r2SCAN run on Zr2AlSi in Pmmn, No. 59 finished: interband ε2 (0.5 eV) = 36, interband ε2 (0.75 eV) = 22, interband ε2 (1 eV) = 22, interband ε2 (1.25 eV) = 21, interband ε2 (1.5 eV) = 20, interband ε2 (2 eV) = 18
r2SCAN run on ordered Zr4.5Ti0.5In in P4/mmm, No. 123 finished: interband ε2 (0.5 eV) = 89, interband ε2 (0.75 eV) = 72, interband ε2 (1 eV) = 52, interband ε2 (1.25 eV) = 44, interband ε2 (1.5 eV) = 31, interband ε2 (2 eV) = 22
r2SCAN run on VCo2Cu in Fm-3m, No. 225 finished: interband ε2 (3 eV) = 18, interband ε2 (5 eV) = 7.2
r2SCAN run on Y3Cu9Zn2 in Immm, No. 71 finished: interband ε2 (0.5 eV) = 115, interband ε2 (0.75 eV) = 64, interband ε2 (1 eV) = 44, interband ε2 (1.25 eV) = 30, interband ε2 (1.5 eV) = 20, interband ε2 (2 eV) = 13
r2SCAN run on La2Pd4GaGe3 in P-4m2, No. 115 finished: interband ε2 (3 eV) = 6.9, interband ε2 (5 eV) = 7.8
r2SCAN run on La2RhZn2 in C2/m, No. 12 finished: interband ε2 (0.5 eV) = 67, interband ε2 (0.75 eV) = 52, interband ε2 (1 eV) = 42, interband ε2 (1.25 eV) = 31, interband ε2 (1.5 eV) = 26, interband ε2 (2 eV) = 14
r2SCAN run on Ca2LaSi6 in P6/mmm, No. 191 finished: interband ε2 (3 eV) = 9.3, interband ε2 (5 eV) = 9.2
r2SCAN run on SrPdGa11 in C2/m, No. 12 finished: interband ε2 (0.5 eV) = 146, interband ε2 (0.75 eV) = 105, interband ε2 (1 eV) = 79, interband ε2 (1.25 eV) = 67, interband ε2 (1.5 eV) = 53, interband ε2 (2 eV) = 33
r2SCAN run on SrNiPdAs2 in P4/nmm, No. 129 finished: interband ε2 (3 eV) = 5.6, interband ε2 (5 eV) = 7.2
r2SCAN run on SrLa2Ru in P-3m1, No. 164 finished: interband ε2 (0.5 eV) = 57, interband ε2 (0.75 eV) = 33, interband ε2 (1 eV) = 21, interband ε2 (1.25 eV) = 18, interband ε2 (1.5 eV) = 18, interband ε2 (2 eV) = 17
r2SCAN run on ordered Zn7Ga0.5Al0.5 in P4/mmm, No. 123 finished: interband ε2 (0.5 eV) = 133, interband ε2 (0.75 eV) = 37, interband ε2 (1 eV) = 16, interband ε2 (1.25 eV) = 8.4, interband ε2 (1.5 eV) = 5.2, interband ε2 (2 eV) = 2.9
r2SCAN run on ScPd2Au in Pmmn, No. 59 finished: interband ε2 (0.5 eV) = 54, interband ε2 (0.75 eV) = 31, interband ε2 (1 eV) = 22, interband ε2 (1.25 eV) = 16, interband ε2 (1.5 eV) = 16, interband ε2 (2 eV) = 16
r²SCAN+rVV10 run on Ba2PtAu3Sb4 in P-4m2, No. 115 finished: interband ε2 (0.5 eV) = 83, interband ε2 (0.75 eV) = 47, interband ε2 (1 eV) = 27, interband ε2 (1.25 eV) = 12, interband ε2 (1.5 eV) = 10, interband ε2 (2 eV) = 15
r2SCAN run on BaScSi in P4/nmm, No. 129 finished: interband ε2 (3 eV) = 11, interband ε2 (5 eV) = 5.9
r²SCAN+rVV10 run on PdSnBi in F-43m, No. 216 finished: interband ε2 (0.5 eV) = 40, interband ε2 (0.75 eV) = 23, interband ε2 (1 eV) = 27, interband ε2 (1.25 eV) = 35, interband ε2 (1.5 eV) = 30, interband ε2 (2 eV) = 18
r2SCAN run on ordered Mg0.5Zn0.5 in Pm-3m, No. 221 finished: interband ε2 (0.5 eV) = 30, interband ε2 (0.75 eV) = 71, interband ε2 (1 eV) = 103, interband ε2 (1.25 eV) = 32, interband ε2 (1.5 eV) = 15, interband ε2 (2 eV) = 5.8
r2SCAN run on Cu15Si4-type Li15Ge4 finished: interband ε2 (0.5 eV) = 18, interband ε2 (0.75 eV) = 13, interband ε2 (1 eV) = 11, interband ε2 (1.25 eV) = 12, interband ε2 (1.5 eV) = 17, interband ε2 (2 eV) = 12
r2SCAN run on Ce2Ni2Sn in Immm, No. 71 finished: interband ε2 (3 eV) = 15, interband ε2 (5 eV) = 7.1
r2SCAN run on Hf2RuB2 in P4/mbm, No. 127 finished: interband ε2 (3 eV) = 25, interband ε2 (5 eV) = 10
r2SCAN run on TiMo4 in R-3m finished: interband ε2 (3 eV) = 22, interband ε2 (5 eV) = 17
r2SCAN run on LaRh2In5 in Immm, No. 71 finished: interband ε2 (3 eV) = 14, interband ε2 (5 eV) = 9.5
r2SCAN run on La3Pd4Ge4 in Immm, No. 71 finished: interband ε2 (0.5 eV) = 65, interband ε2 (0.75 eV) = 47, interband ε2 (1 eV) = 27, interband ε2 (1.25 eV) = 20, interband ε2 (1.5 eV) = 14, interband ε2 (2 eV) = 8.7
r2SCAN run on Nb4Ni2N in Fd-3m, No. 227 finished: interband ε2 (3 eV) = 22, interband ε2 (5 eV) = 11
r2SCAN run on TiWP2 in P-3m1, No. 164 finished: interband ε2 (3 eV) = 15, interband ε2 (5 eV) = 10
r2SCAN run on AgAu3Zn2 in Cmmm, No. 65 finished: interband ε2 (3 eV) = 6.9, interband ε2 (5 eV) = 4.0
r2SCAN run on Ca2Ni2Ga in C2/c, No. 15 finished: interband ε2 (3 eV) = 9.4, interband ε2 (5 eV) = 3.9
r2SCAN run on TaPd in P4/nmm, No. 129 finished: interband ε2 (0.5 eV) = 15, interband ε2 (0.75 eV) = 16, interband ε2 (1 eV) = 24, interband ε2 (1.25 eV) = 27, interband ε2 (1.5 eV) = 32, interband ε2 (2 eV) = 22
r2SCAN run on Cu3Au3Zn2 in Immm, No. 71 finished: interband ε2 (3 eV) = 8.1, interband ε2 (5 eV) = 4.7
r2SCAN run on Ba3In9Bi2 in Immm, No. 71 finished: interband ε2 (0.5 eV) = 84, interband ε2 (0.75 eV) = 45, interband ε2 (1 eV) = 33, interband ε2 (1.25 eV) = 28, interband ε2 (1.5 eV) = 24, interband ε2 (2 eV) = 21
r2SCAN run on Ca2Rh2As in Fdd2 finished: interband ε2 (3 eV) = 10, interband ε2 (5 eV) = 6.6
r2SCAN run on ordered W0.75Mo0.25 in Immm, No. 71 finished: interband ε2 (0.5 eV) = 21, interband ε2 (0.75 eV) = 27, interband ε2 (1 eV) = 20, interband ε2 (1.25 eV) = 18, interband ε2 (1.5 eV) = 19, interband ε2 (2 eV) = 26